{"compound": "Ti₅Nb", "space_group": "No. 65", "method": "r2SCAN meta-GGA", "resistivity times mean free path along worst axis [×10⁻¹⁶ Ω m²]": 17.4}
{"compound": "Hf₂Mn", "space_group": "No. 63", "method": "r2SCAN meta-GGA", "resistivity times mean free path along worst axis [×10⁻¹⁶ Ω m²]": 26.0, "spin polarisation of current [%]": -13}
{"compound": "Co₅Ni₂Ga", "space_group": "No. 38", "method": "r2SCAN meta-GGA", "resistivity times mean free path along worst axis [×10⁻¹⁶ Ω m²]": 16.4, "spin polarisation of current [%]": 78}
{"compound": "Zr₄GaPN₂", "space_group": "No. 187", "method": "r2SCAN meta-GGA", "resistivity times mean free path along worst axis [×10⁻¹⁶ Ω m²]": 33.8}
{"compound": "rhombohedral Ir₃Te₈", "method": "r2SCAN+rVV10", "resistivity times mean free path along worst axis [×10⁻¹⁶ Ω m²]": 69.2}
{"compound": "Ca₃YRh₈", "space_group": "No. 160", "method": "r2SCAN meta-GGA", "resistivity times mean free path along worst axis [×10⁻¹⁶ Ω m²]": 11.0}
{"compound": "Sn₃Sb₂Se", "space_group": "No. 14", "method": "r2SCAN+rVV10", "resistivity times mean free path along worst axis [×10⁻¹⁶ Ω m²]": 21.1}
{"compound": "ordered V₃Ga₀.₇₅Al₀.₂₅", "space_group": "No. 47", "method": "r2SCAN meta-GGA", "resistivity times mean free path along worst axis [×10⁻¹⁶ Ω m²]": 37.2}
{"compound": "La₆SiSe₃S₂", "space_group": "No. 12", "method": "r2SCAN+rVV10", "resistivity times mean free path along worst axis [×10⁻¹⁶ Ω m²]": 30.7}
{"compound": "La₄ZnSi₃", "space_group": "No. 25", "method": "r2SCAN meta-GGA", "resistivity times mean free path along worst axis [×10⁻¹⁶ Ω m²]": 557}
{"compound": "Y₂Co₁₂P₇", "space_group": "No. 174", "method": "r2SCAN meta-GGA", "resistivity times mean free path along worst axis [×10⁻¹⁶ Ω m²]": 50.9, "spin polarisation of current [%]": 70}
{"compound": "Sc2Pt3Si2", "space_group": "Pbam", "method": "r2SCAN meta-GGA", "resistivity times mean free path along worst axis [×10⁻¹⁶ Ω m²]": 113}
{"compound": "Ir₂Ge₃", "space_group": "No. 167", "method": "r2SCAN meta-GGA", "resistivity times mean free path along worst axis [×10⁻¹⁶ Ω m²]": 22.4}
{"compound": "Ga₅Al", "space_group": "No. 140", "method": "r2SCAN meta-GGA", "resistivity times mean free path along worst axis [×10⁻¹⁶ Ω m²]": 9.85}
{"compound": "NiVTe", "space_group": "P-3m1", "method": "r2SCAN+rVV10", "resistivity times mean free path along worst axis [×10⁻¹⁶ Ω m²]": 89.2, "spin polarisation of current [%]": 26}
{"compound": "V6Mo5As", "space_group": "Immm", "method": "r2SCAN meta-GGA", "resistivity times mean free path along worst axis [×10⁻¹⁶ Ω m²]": 20.5}
{"compound": "MgHf₃Zn₄", "space_group": "No. 47", "method": "r2SCAN meta-GGA", "resistivity times mean free path along worst axis [×10⁻¹⁶ Ω m²]": 23.8}
{"compound": "W₅Cr", "space_group": "No. 65", "method": "r2SCAN meta-GGA", "resistivity times mean free path along worst axis [×10⁻¹⁶ Ω m²]": 11.5}
{"compound": "Ta6CrRu", "space_group": "I4/mmm", "method": "r2SCAN meta-GGA", "resistivity times mean free path along worst axis [×10⁻¹⁶ Ω m²]": 16.4}
{"compound": "Zr₂Au", "space_group": "No. 12", "method": "r2SCAN meta-GGA", "resistivity times mean free path along worst axis [×10⁻¹⁶ Ω m²]": 20.5}
{"compound": "Sr₂GaSnTe₅", "space_group": "No. 36", "method": "r2SCAN+rVV10", "resistivity times mean free path along worst axis [×10⁻¹⁶ Ω m²]": 276}
{"compound": "TiPd3In2", "space_group": "Cmmm", "method": "r2SCAN meta-GGA", "resistivity times mean free path along worst axis [×10⁻¹⁶ Ω m²]": 43.6}
{"compound": "La₃Ni₃Al", "space_group": "No. 63", "method": "r2SCAN meta-GGA", "resistivity times mean free path along worst axis [×10⁻¹⁶ Ω m²]": 22.9}
{"compound": "BaPd₆Ga₁₂", "space_group": "No. 166", "method": "r2SCAN meta-GGA", "resistivity times mean free path along worst axis [×10⁻¹⁶ Ω m²]": 34.6}